Calculations on Ti$_2$VSi$_2$ (P4/mbm) with r2SCAN yield a N(E$_F$) of 0.40 per eV per atom. Calculations on Ca$_4$Au$_5$Si$_3$ (Cm) with r2SCAN yield a N(E$_F$) of 0.37 per eV per atom. Calculations on Ni$_{13}$Ir$_3$ (Amm2) with r2SCAN yield a N(E$_F$) of 1.18 per eV per atom. With r2SCAN, we obtain for Ti5SnSb2 (I4/mcm) a N(E$_F$) of 0.88 per eV per atom. Calculations on Pd15In4Bi (P4/mmm) with r2SCAN yield a N(E$_F$) of 0.62 per eV per atom. With r2SCAN, we obtain for Ti$_2$RhSi$_2$ (C2/m) a N(E$_F$) of 0.67 per eV per atom. Calculations on CeCo4B4-type HoRh$_4$B$_4$ with r2SCAN yield a N(E$_F$) of 0.46 per eV per atom. With r2SCAN+U, we obtain for Ce$_7$IrBr$_{12}$ (R-3) a N(E$_F$) of 0.51 per eV per atom.